Rb2Cu2CrS4 (P4_2/mcm) by r²SCAN => energy above the hull (EAH) 0.0 meV per atom, cohesive energy E_c 3.67 eV atom⁻¹, ρ 3.87 g/cm^3